## InGaAs2 (100) [P-4m2] [zincblende (110)] deposited on BiSe2 (100) [C2/m]
r2SCAN+rVV10 results
work per unit area to separate the interface into two free surfaces: 1.12 J m⁻²
shortest interfacial contact distance: 2.42 Å
interface dipole barrier: 0.56 eV

## HfNi4Al3 (space group P4/mmm)
DFT-r2SCAN results
unscreened plasma frequency: 5.06 eV
rms electron group velocity at E_F: 5.20 ×10⁵ m/s
interconnect figure of merit ρλ: 10.3 ×10⁻¹⁶ Ω m²
minimum plasma frequency: 5.04 eV
largest principal plasma frequency: 5.11 eV
resistivity scaling figure of merit ρλ for the best axis: 9.82 ×10⁻¹⁶ Ω m²

## monoclinic AcY2Tl3Te6 (space group C2/m, #12)
DFT-PBEsol results
remark: doubtful
average high-frequency dielectric constant: 10.24
direction-averaged n(0): 3.200

## trigonal EuNiIO6 (space group P312, #149)
DFT-r2SCAN results
density of states at the Fermi level with spin-orbit coupling: 0.34 per eV per atom

## crystalline RuZn on amorphous HfO2
r2SCAN with HSE06 band edges results
remark: a learned potential made the glass; doubtful
hole Schottky barrier: 3.442 eV

## triclinic La4InCl5 (space group P-1, #2), Se replacing Cl (Se_Cl) (site 2 of 3), sublattice concentration 1/20
GAM results
remark: doubtful: it includes the strain energy of another functional's geometry
substitutional energy: -0.2 eV

## cubic CaPd3Ti4O12 (space group Im-3, #204)
DFT-r2SCAN results
shear modulus G: 107 GPa
Young modulus: 279 GPa
Poisson coefficient: 0.30
ρ: 5.86 g/cm³
inverse volume compressibility: 232 GPa
universal elastic anisotropy index: 0.13

## orthorhombic CaMgC3 (space group Pmn2_1, #31)
DFT-HSE06 results
remark: doubtful: the cell and its end members may not have kept one structure
ΔE_mix vs. Pnnm Mg2C3 and Pnnm Ca2C3: 27.7 meV per atom